Formula & Space group & Functional & Average interband ε₂ between 800 and 2500 nm \\
\hline
Y2Ni3PtAs4 & P-4m2, no. 115 & r2SCAN & 34 \\
La2Rh5Cu2Sb & P4/mbm, no. 127 & r2SCAN & 32 \\
WCr3 & P4/mmm, no. 123 & r2SCAN & 18 \\
Zr2CuGa3 & P63/mmc, no. 194 & r2SCAN & 34 \\
π-phase Mg3FeAl9Si5 & - & r2SCAN & 44 \\
MgRh6Ga5 & Immm, no. 71 & r2SCAN & 19 \\
YSc3As4 & Cmmm & r2SCAN & 7.4 \\
Sr2Pd6InSb & C2/m & r2SCAN & 28 \\
TiPtSi & P21/m, no. 11 & r2SCAN & 28 \\
Mn2AlC & P63/mmc & r2SCAN & 29 \\
MnFe3 & I4/mmm, no. 139 & r2SCAN & 31 \\
TbPtGe2 & Immm, no. 71 & r2SCAN & 22 \\
YPd2Ge & Pnma, no. 62 & r2SCAN & 31 \\
Nb5Ga2Ge & I4/mcm, no. 140 & r2SCAN & 40 \\
CuInAl & P4/nmm, no. 129 & r2SCAN & 25 \\
HfCuSn2 & P4/nmm, no. 129 & r2SCAN & 29 \\
AgSnTe2 & R-3m, no. 166 & r²SCAN+rVV10 & 7.6 \\
TaNi2TeSe & Pnma, no. 62 & r²SCAN+rVV10 & 12 \\
Mn2CoInC & P4/mmm, no. 123 & r2SCAN & 28 \\
MgRhSb & Pnma & r2SCAN & 27 \\
Mn4Al11 & P-1 & r2SCAN & 28 \\
HfSbAs & P4/nmm & r2SCAN & 19 \\
Ni2RhPdSi2 & P4mm, no. 99 & r2SCAN & 16 \\
Zr2BeAs & P21/m, no. 11 & r2SCAN & 20 \\